{"formula": "Si3N4 (10-10) (P31c) on top of La2Si2O7 (011) (P21/c)", "xc": "r²SCAN+rVV10", "work of interfacial separation [J/m²]": 2.05, "minimum distance across the interface d_min [Å]": 1.63, "interface dipole potential step ΔV [eV]": 2.19}